Compound; Symmetry; Case; Theory; Result
EuCrO4; I41/amd; at 300 K; r2SCAN meta-GGA; "cubic anharmonic force as a percentage of the harmonic force at classical thermal displacements 16; percentage of the inverse lifetime of heat-carrying phonons due to four-phonon collisions 9; percentage contribution of tunneling to thermal conductivity 3"
V3Si2O8; Pc; at 300 K; r2SCAN+U; "cubic anharmonic force as a percentage of the harmonic force at classical thermal displacements 15; percentage of the inverse lifetime of heat-carrying phonons due to four-phonon collisions 2; percentage contribution of tunneling to thermal conductivity 3"
Ba3Mg2Cu2P4; P-3m1, no. 164; for T = 600 K; r2SCAN meta-GGA; "cubic anharmonic force as a percentage of the harmonic force at classical thermal displacements 28; percentage of the inverse lifetime of heat-carrying phonons due to four-phonon collisions 13; percentage contribution of tunneling to thermal conductivity 12"
Sr2Sb2O5; Pnma, no. 62; for T = 300 K; r2SCAN meta-GGA; "cubic anharmonic force as a percentage of the harmonic force at classical thermal displacements 18; percentage of the inverse lifetime of heat-carrying phonons due to four-phonon collisions 6; percentage contribution of tunneling to thermal conductivity 8"
A15 Ta3Sn; -; for T = 300 K; r2SCAN meta-GGA; "cubic anharmonic force as a percentage of the harmonic force at classical thermal displacements 13; percentage of the inverse lifetime of heat-carrying phonons due to four-phonon collisions 12; percentage contribution of tunneling to thermal conductivity 4"
Co5MnSe8; F-43m; at 300 K; r2SCAN meta-GGA; "cubic anharmonic force as a percentage of the harmonic force at classical thermal displacements 17; percentage of the inverse lifetime of heat-carrying phonons due to four-phonon collisions 4; percentage contribution of tunneling to thermal conductivity 2"
Cd4ZnO5; R3m, no. 160; for T = 300 K; r2SCAN meta-GGA; "cubic anharmonic force as a percentage of the harmonic force at classical thermal displacements 25; percentage of the inverse lifetime of heat-carrying phonons due to four-phonon collisions 19; percentage contribution of tunneling to thermal conductivity 3"
cubic gadolinium(III) oxide; -; for T = 600 K; r2SCAN meta-GGA; "cubic anharmonic force as a percentage of the harmonic force at classical thermal displacements 21; percentage of the inverse lifetime of heat-carrying phonons due to four-phonon collisions 5; percentage contribution of tunneling to thermal conductivity 17"
Ba2CdB6O12; R-3; at 300 K; r2SCAN meta-GGA; cubic anharmonic force as a percentage of the harmonic force at classical thermal displacements 13
Ca2Ga2Se2S3; P-3m1, no. 164; for T = 600 K; r2SCAN+rVV10; "cubic anharmonic force as a percentage of the harmonic force at classical thermal displacements 28; percentage of the inverse lifetime of heat-carrying phonons due to four-phonon collisions 14; percentage contribution of tunneling to thermal conductivity 5"
CdZnSi2As4; I-4, no. 82; for T = 600 K; r2SCAN meta-GGA; "cubic anharmonic force as a percentage of the harmonic force at classical thermal displacements 24; percentage of the inverse lifetime of heat-carrying phonons due to four-phonon collisions 19; percentage contribution of tunneling to thermal conductivity 3"
ZnMnIn4S8; Cm; at 300 K; r2SCAN+rVV10; "cubic anharmonic force as a percentage of the harmonic force at classical thermal displacements 20; percentage of the inverse lifetime of heat-carrying phonons due to four-phonon collisions 9; percentage contribution of tunneling to thermal conductivity 3"
beta-potassium tetrafluoroargentate(II); -; for T = 300 K; r2SCAN meta-GGA; "cubic anharmonic force as a percentage of the harmonic force at classical thermal displacements 29; percentage of the inverse lifetime of heat-carrying phonons due to four-phonon collisions 14; percentage contribution of tunneling to thermal conductivity 22"
CoMnP2O7; P1, no. 1; for T = 300 K; r2SCAN+U; "cubic anharmonic force as a percentage of the harmonic force at classical thermal displacements 13; percentage contribution of tunneling to thermal conductivity 25"
RbCrV2O7; P2/c, no. 13; for T = 300 K; r2SCAN+U; "cubic anharmonic force as a percentage of the harmonic force at classical thermal displacements 14; percentage of the inverse lifetime of heat-carrying phonons due to four-phonon collisions 10; percentage contribution of tunneling to thermal conductivity 8"
α-zirconium monosilicide; -; for T = 600 K; r2SCAN meta-GGA; "cubic anharmonic force as a percentage of the harmonic force at classical thermal displacements 18; percentage of the inverse lifetime of heat-carrying phonons due to four-phonon collisions 4; percentage contribution of tunneling to thermal conductivity 1"
molybdenum tribromide; P6_3/mcm, no. 193; for T = 600 K; r2SCAN+U+rVV10; "cubic anharmonic force as a percentage of the harmonic force at classical thermal displacements 27; percentage of the inverse lifetime of heat-carrying phonons due to four-phonon collisions 41; percentage contribution of tunneling to thermal conductivity 4"
SrCa3S4; Cmmm, no. 65; for T = 600 K; r2SCAN meta-GGA; "cubic anharmonic force as a percentage of the harmonic force at classical thermal displacements 25; percentage of the inverse lifetime of heat-carrying phonons due to four-phonon collisions 17; percentage contribution of tunneling to thermal conductivity 6"
Ca2MnGaO5; Pnma; at 300 K; r2SCAN+U; "cubic anharmonic force as a percentage of the harmonic force at classical thermal displacements 18; percentage of the inverse lifetime of heat-carrying phonons due to four-phonon collisions 7; percentage contribution of tunneling to thermal conductivity 21"
CuCr3O8; C2/m, no. 12; for T = 300 K; r2SCAN+U; "cubic anharmonic force as a percentage of the harmonic force at classical thermal displacements 16; percentage of the inverse lifetime of heat-carrying phonons due to four-phonon collisions 17; percentage contribution of tunneling to thermal conductivity 11"
strontium orthostannate; P4_2/ncm, no. 138; for T = 300 K; r2SCAN meta-GGA; "cubic anharmonic force as a percentage of the harmonic force at classical thermal displacements 15; percentage of the inverse lifetime of heat-carrying phonons due to four-phonon collisions 13; percentage contribution of tunneling to thermal conductivity 23"
Ge3SeS2; P2_1/m, no. 11; for T = 600 K; r2SCAN+rVV10; "cubic anharmonic force as a percentage of the harmonic force at classical thermal displacements 27; percentage of the inverse lifetime of heat-carrying phonons due to four-phonon collisions 24; percentage contribution of tunneling to thermal conductivity 20"
Ba2MgAsP; Cmc2_1, no. 36; for T = 600 K; r2SCAN+rVV10; "cubic anharmonic force as a percentage of the harmonic force at classical thermal displacements 26; percentage of the inverse lifetime of heat-carrying phonons due to four-phonon collisions 9; percentage contribution of tunneling to thermal conductivity 10"
NaAl(AsO4)F; C2/c; at 600 K; r2SCAN meta-GGA; "cubic anharmonic force as a percentage of the harmonic force at classical thermal displacements 21; percentage of the inverse lifetime of heat-carrying phonons due to four-phonon collisions 20; percentage contribution of tunneling to thermal conductivity 27"
L21 Co2MnAl; -; for T = 600 K; r2SCAN meta-GGA; "cubic anharmonic force as a percentage of the harmonic force at classical thermal displacements 17; percentage of the inverse lifetime of heat-carrying phonons due to four-phonon collisions 11; percentage contribution of tunneling to thermal conductivity 2"
NZP-type RbHf2(PO4)3; -; for T = 300 K; r2SCAN meta-GGA; "cubic anharmonic force as a percentage of the harmonic force at classical thermal displacements 13; percentage of the inverse lifetime of heat-carrying phonons due to four-phonon collisions 30; percentage contribution of tunneling to thermal conductivity 33"
YAlO2S; P4mm; at 300 K; r2SCAN meta-GGA; "cubic anharmonic force as a percentage of the harmonic force at classical thermal displacements 13; percentage of the inverse lifetime of heat-carrying phonons due to four-phonon collisions 4; percentage contribution of tunneling to thermal conductivity 1"
Al2CO; P-4m2; at 300 K; r2SCAN meta-GGA; "cubic anharmonic force as a percentage of the harmonic force at classical thermal displacements 14; percentage of the inverse lifetime of heat-carrying phonons due to four-phonon collisions 6; percentage contribution of tunneling to thermal conductivity 0.00"
BiAlIrO6; P-31c; at 600 K; r2SCAN meta-GGA; "cubic anharmonic force as a percentage of the harmonic force at classical thermal displacements 20; percentage of the inverse lifetime of heat-carrying phonons due to four-phonon collisions 14; percentage contribution of tunneling to thermal conductivity 20"
NbS2Br2; P-1; at 600 K; r2SCAN+rVV10; "cubic anharmonic force as a percentage of the harmonic force at classical thermal displacements 21; percentage of the inverse lifetime of heat-carrying phonons due to four-phonon collisions 9; percentage contribution of tunneling to thermal conductivity 6"
clinopyroxene CaMnGe2O6; -; for T = 300 K; r2SCAN+U; "cubic anharmonic force as a percentage of the harmonic force at classical thermal displacements 16; percentage of the inverse lifetime of heat-carrying phonons due to four-phonon collisions 9; percentage contribution of tunneling to thermal conductivity 12"
KNaNdNbO5; P4/nmm; at 300 K; r2SCAN meta-GGA; "cubic anharmonic force as a percentage of the harmonic force at classical thermal displacements 16; percentage of the inverse lifetime of heat-carrying phonons due to four-phonon collisions 13; percentage contribution of tunneling to thermal conductivity 13"